AuPS₂ (Pm), biaxial ε∥ = +2%, (100) plane; r²SCAN+D4; volume: 22.7 Å³/atom
KNaLaTaO₅ (P4/nmm); r²SCAN shifted to the HSE06 gap; refractive index at 589 nm (across c): 1.87; refractive index at 589 nm (along c): 1.86
thallium chromium selenide TlCr₃Se₅ (C2/m); DFT-r2SCAN; gap slope with pressure: -27.5 meV/GPa; calculated gap slope with log volume: 1.23 eV; calculated least direct gap slope with log volume: 0.30 eV; log moment slope with log volume: 0.33; hydrostatic bulk modulus: 44.9 GPa
Zn-Al compound Zn₃Al (P4/mmm), (110) slab, 7.8 Å thin film; DFT-PBEsol; surface energy: 1.09 J/m2
Ag₂AuPS₄ (Fmm2); DFT-r2SCAN; energy above hull: 59 meV/atom; cohesive energy: 3.22 eV/atom; density: 5.32 g/cm³; formation energy with spin-orbit coupling: -0.169 eV/atom
F-43m InP(110) on F-43m GaAs(110); DFT-HSE06 (remark: this method missed its lab check); conduction offset (film less substrate): -0.27 eV; vs experiment: the interface of InP with GaAs: conduction band offset 0.43 eV (in size)
GaGe₂Sb (I4̄2d); DFT-r2SCAN; volume: 26.0 Å³/atom
ordered In₀.₂₅Ga₀.₇₅Sb (P4̄3m); HSE06+D3; calculated least direct gap: 0.72 eV; calculated band gap with spin-orbit coupling: 0.46 eV; density: 5.81 g/cm³; energy above competing phases: 16 meV/atom; vs experiment: In0.25Ga0.75Sb (alloy, F-43m): band gap 0.5 eV (polycrystal, 300 K, electrical and optical)
In₂TeSe₂ (I4₁md), F substitutional on Te (FTe); DD-RSH-CAM; transition level above valence band (+1/-1): 1.55 eV; transition level below conduction band (+1/-1): 1.15 eV
zinc nitride ZnN₆ (C2), uniaxial strain ε = +1% along [100]; DFT-r2SCAN; calculated band gap: 3.94 eV
Mg₂Ni₅Mn₄Al₂Ge₅O₂₄ (P1); DFT-r2SCAN; energy of formation: -2.01 eV/atom
calcium platinum fluoride CaPtF₅ (C2/c); DFT-r2SCAN; sizes of spin moments (with spin-orbit coupling, Pt): 0.41 μB